We ran r2SCAN, intrinsic part, bands filled at 300 K on PdAg3 (space group I4/mmm, No. 139) and found that its r2SCAN spin Hall conductivity with spin polarization parallel to the spin current is 29 ħ/e S/cm and its r2SCAN SHC is 129 ħ/e S/cm.